{"formula": "GaRuO4", "sg": "P21/c, #14", "xc": "r2SCAN+rVV10", "unit cell volume [Å³]": 123.0, "number of formula units Z": 2}